## YHfC2 (R-3m)
r2SCAN+SOC results
volume of the unit cell (hexagonal axes): 170.6 Å³
number of atoms in the cell: 12
volume per atom: 14.22 Å³

## orthorhombic Al3 As4 In2 Sb1 (Imm2)
GGA-PBEsol results
cell volume V: 521.5 Å³
number of formula units Z: 2
volume per atom: 26.07 Å³

## monoclinic Ir2 Se5 Sn1 (P2/m)
r2SCAN+rVV10 results
unit cell volume (16 atoms): 356.8 Å³
volume per atom: 22.30 Å³

## CaTaO2N (Pmc21)
PBE+D3 results
unit-cell volume (Z = 4): 245.2 Å³
volume per atom: 12.26 Å³

## rhombohedral Al3 Ti1 Y2 (R-3m)
r²SCAN results
unit cell volume (hexagonal axes, 18 atoms): 377.6 Å³

## Cs2CdF4 (I4/mmm)
r²SCAN results
cell volume V: 295.5 Å³
number of atoms in the cell: 14

## orthorhombic I1 Ir1 Te1 (Pmmn)
r2SCAN+rVV10 results
cell volume V (Z = 2): 171.3 Å³
volume per atom: 28.55 Å³

## tetragonal Ag1 Cu1 S4 Si1 Zn1 (I-4)
r²SCAN results
unit cell volume: 308.7 Å³
number of formula units Z: 2

## tetragonal Ni4 S4 V1 (I-42m)
HSE results
unit cell volume: 270.6 Å³
number of formula units Z: 2
volume per atom: 15.03 Å³

## tetragonal Au4 Bi2 Ge1 S1 (I4/mmm)
SevenNet-l3i5 (machine-learned potential) results
cell volume V (Z = 2): 360.7 Å³

## orthorhombic SrPbO3 (Pnma)
r²SCAN results
conventional cell volume: 296.6 Å³
number of atoms in the cell: 20

## orthorhombic La2 Mo2 O7 (Pnnm)
r2SCAN+U results
cell volume V: 294.6 Å³
number of atoms in the cell: 22